DFT results

ZrCuSiAs in P4/nmm, tetragonal | r2SCAN | magnitude of CQ(Cu): 8.70 MHz | highest zero-field quadrupole resonance frequency of the Cu nuclei: 4.35 MHz | electric field gradient Vzz at Si: -5.38 ×10²¹ V/m² | EFG asymmetry (Si): 0.00 | electric field gradient Vzz at As: 10.3 ×10²¹ V/m² | EFG asymmetry (As): 0.00
YCo2BGe in I4mm, tetragonal, (100) face, 7.4 Å film | HSE06 | work function: 3.68 eV
Sc5RuIn4 in P4/mmm | r2SCAN | avg. Im ε_inter for λ from 800 to 2500 nm: 27
AmOCl, free-standing 2D crystal | PBEsol (remark: without LO-TO splitting) | highest Γ-point phonon frequency: 485 cm⁻¹
RbIBr3 in Pmmn, orthorhombic | r²SCAN+rVV10 | bandwidth of hyperbolic dispersion: 2.83 eV | avg. Im ε_inter for λ from 800 to 2500 nm: 0.13
Mg2PdSi2 (magnesium palladium silicide) in P4/mbm, tetragonal | r2SCAN | absorption cross section per unit volume of a small sphere in water from 400 to 700 nm: 11 μm²/μm³ | absorption cross section per unit volume of a small sphere in water from 700 to 1350 nm: 5.8 μm²/μm³
intermetallic LaPd2Ga in P63/mmc, hexagonal | LDA | V/N: 19.4 A^3/atom
NiPt3Si4 in P21/m | r2SCAN | vibrational free energy F_vib at T = 50 K: 40 meV/atom | vibrational free energy F_vib at T = 100 K: 37 meV/atom | vibrational free energy F_vib at T = 200 K: 21 meV/atom | vibrational free energy F_vib at T = 298 K: -5 meV/atom | vibrational free energy F_vib at T = 600 K: -124 meV/atom | vibrational free energy F_vib at T = 1000 K: -342 meV/atom
BiFe2SbO6 in Cmc21 | PBEsol with ACBN0's U's | average p-shell U value of the most electronegative anion from the ACBN0 functional: 5.3 eV
Sc2TiGaN (scandium titanium gallium nitride) in P4/mmm, tetragonal | r2SCAN | N_3d(EF) of Sc in states/(eV·Sc atom): 0.50 | N_3d(EF) of Ti in states/(eV·Ti atom): 0.83 | N_4s(EF) of Ga in states/(eV·Ga atom): 0.004 | N_4p(EF) of Ga in states/(eV·Ga atom): 0.039 | N_2p(EF) of N in states/(eV·N atom): 0.033
FeN2Se2 in C2/m, monoclinic | r²SCAN+rVV10 | intraband plasma frequency: 1.86 eV | √⟨v_F²⟩: 4.16 ×10⁵ m/s | ρ0 × λ: 62.3 ×10⁻¹⁶ Ω m² | minimum unscreened plasma frequency: 0.03 eV | max. plasma freq.: 2.52 eV | resistivity–mean free path product along the best axis: 34.9 ×10⁻¹⁶ Ω m²
Ca2N2F in C2/c, monoclinic | r2SCAN | density of states at the Fermi energy: 0.23 per eV per atom
CsYAgTe3 (cesium yttrium silver telluride) in Cmcm, orthorhombic | r²SCAN, from the optical spectrum | ħω_p (Drude): 2.05 eV
Sr3BiP (strontium bismuth phosphide) in Pnma, orthorhombic | r²SCAN+rVV10 | ΔEf: -1.22 eV/atom
Fe5Co3 in I4/mmm | r2SCAN | imaginary part of the dielectric constant due to interband transitions at 0.5 eV: 26 | imaginary part of the dielectric constant due to interband transitions at 0.75 eV: 33 | imaginary part of the dielectric constant due to interband transitions at 1 eV: 39 | imaginary part of the dielectric constant due to interband transitions at 1.25 eV: 23 | imaginary part of the dielectric constant due to interband transitions at 1.5 eV: 22 | imaginary part of the dielectric constant due to interband transitions at 2 eV: 20
C7H8BNO2 in P212121, orthorhombic | r²SCAN+rVV10 | stiffness coefficient c11: 26.6 GPa | stiffness coefficient c12: 10.5 GPa | stiffness coefficient c13: 15.1 GPa | stiffness coefficient c22: 32.5 GPa | stiffness coefficient c23: 11.4 GPa | stiffness coefficient c33: 23.7 GPa